With PBEsol, we obtain for Ag2B2Te2SSe (space group C2) a cell volume of 318.9 Å³ and a number of atoms in the cell of 16.

Calculations on Rb2Cd2H4ClF (space group I4/mmm) with r²SCAN yield a cell volume of 356.4 Å³ and a number of atoms in the cell of 20.